Crystal	Symmetry	Method	Remark	Result
tetragonal Pd2AgGa	P4/mmm	r²SCAN	-	net magnetic moment 0.00 μB per formula unit
orthorhombic Fe2Pt3MnNi2	Pmm2	GGA-PBEsol	not the ground state	total spin moment 11.62 μB per formula unit
RbFeZrF7	Cmcm	r²SCAN	another spin order may be lower	total magnetic moment per formula unit 4.0 μB
Ti4B2N	R-3m	r²SCAN	the magnetic order is undecided	total magnetic moment per formula unit 0.49 μB
W6Fe7 μ phase	-	r²SCAN	other calculations of this phase find no net moment	magnetic moment 14.91 μB/formula unit
tetragonal Ba4Sc2Nb10O17F2	I4/mmm	r²SCAN	-	total magnetic moment 0.00 μB per formula unit
monoclinic Sc2MnFe2Co	C2/m	r²SCAN	-	magnetic moment per formula unit 7.25 μB
tetragonal Ti3Zn2Ge	P4/mmm	AM05	-	magnetic moment per formula unit 0.00 μB
tetragonal BaHg8	I4/mmm	r²SCAN	-	net magnetic moment 0.00 μB per formula unit
monoclinic Li2UTe3	C2/m	SOGGA	-	magnetic moment 2.00 μB per formula unit
monoclinic AuSbTe	C2/m	r²SCAN+rVV10	-	total magnetic moment 0.00 μB per formula unit
trigonal Li2WO3(TeO3)	P3	r²SCAN+rVV10	-	total magnetic moment 0.00 μB/formula unit